Simulation summary

formula, symmetry, functional, result
Co3Rh5, P6_3/mmc, r2SCAN, conventional cell volume (Z = 2) 206.4 Å³; volume per atom 12.90 Å³
rutile tin dioxide, P4_2/mnm, r2SCAN, unit cell volume 72.42 Å³; number of formula units Z 2